Simulation summary

r2SCAN+rVV10 and r2SCAN run on NiAs-type MgTe (P63/mmc) finished: mean LO phonon frequency ωLO = 33 meV
r²SCAN run on Y2Zn2Al (Immm) finished: shortest Zn–Zn distance = 2.53 angstrom, shortest Zn–Al bond length = 2.60 angstrom, shortest Y–Zn bond length = 3.08 angstrom
r²SCAN run on BaSi4O9 (C2/m) finished: computed Eg = 5.5 eV
r²SCAN run on Zn2WO4 (C2/c) finished: heat of formation = -1.8 eV/atom
r2SCAN+rVV10 run on triclinic C₃₆H₂₆N₈ (P-1, #2) finished: electron band mass = 1.90 m_e
r2SCAN+rVV10 shifted to the HSE06 gap run on monoclinic C₁₂H₇Cl₂NO₆ (Pc, #7) finished: computed absorption onset energy minus bandgap = 0.07 eV, photon energy hν at the 10 per micron onset of direct absorption = 3.48 eV, direct absorption coefficient at 589 nm = 0.00 per μm, maximum theoretical PV efficiency for a 0.5-micrometer-thick absorber (direct absorption only) = 9.4 %
r²SCAN run on tetragonal Ca₂ScAlO (P4/mmm, #123) finished: ε1 at 633 nm = -2.2, imaginary relative permittivity (2nk) at 633 nm = 21
r²SCAN run on trigonal Ca₉As₃N₂ (P-3m1, #164) finished: C11 = 101 GPa, C12 = 29.4 GPa, C13 = 21.9 GPa, C33 = 106 GPa, C44 = 28.3 GPa, C14 = -10.0 GPa
r²SCAN run on tetragonal Ac₃Ni₄Rh₂B₆C₃ (I4/mmm, #139), (1 1 4) face, spin polarization neglected finished: surface energy σ = 1.3 J/m²
HSE06 + SOC run on orthorhombic ZrSe₅ (Cmcm, #63), valence-band holes finished: Seebeck coefficient S at room temperature and doping concentration 1e+18 cm⁻³ = 330 μV K⁻¹, Seebeck coefficient S at room temperature and doping concentration 1e+19 cm⁻³ = 197 μV K⁻¹, Seebeck coefficient S at room temperature and doping concentration 1e+20 cm⁻³ = 44 μV K⁻¹
PBEsol+DMFT run on tetragonal Ti₂CdAu (P4mm, #99), periodic 1/1 multilayer finished: largest lasting magnetic moment of any d shell in the paramagnetic regime = 0.235 μ_B, largest instantaneous d-shell magnetic moment = 1.722 μ_B, quasiparticle mass renormalisation = 1.230
r²SCAN run on CaNbNi10 (Pmmm) finished: principal EFG component Vzz at the Ca site = 2.53 ×10²¹ V/m², EFG asymmetry (Ca) = 0.02, magnitude of e²qQ/h at the Ca site = 2.50 MHz, maximum calcium nuclear quadrupole resonance (NQR) frequency = 0.535 MHz, principal EFG component Vzz at the Nb site = 11.8 ×10²¹ V/m², EFG asymmetry (Nb) = 0.19